Calculated properties

HISS gives SnGe3O8 (R-3) a volume of the conventional unit cell (hexagonal axes) of 321.6 Å³ and a number of formula units Z of 3.

DFT (r2SCAN) gives Zr4TaFe5 (P4/mmm) a unit-cell volume (10 atoms) of 157.4 Å³.

DFT-PBE predicts that rubidium fluoride (P6_3/mmc) has a conventional cell volume of 114.1 Å³ and a number of atoms in the cell of 4.

PET-MAD-S 1.6 (machine-learned potential) predicts that LaSc2InN4 (P4/mmm) has a unit cell volume (Z = 1) of 109.7 Å³.

DFT-PBEsol predicts that ZrTiN2 (P-3m1) has a unit cell volume (12 atoms) of 126.6 Å³.

MACE-MPA-0 (machine-learned potential) gives CoNiSnS4 (Cm) a cell volume V (Z = 2) of 260.7 Å³.

SCAN gives SiGa (I-4m2) a unit-cell volume (4 atoms) of 66.98 Å³.

DFT (r2SCAN) predicts that Ag2Au7Al2 (Imm2) has a volume of the unit cell (Z = 2) of 381.0 Å³.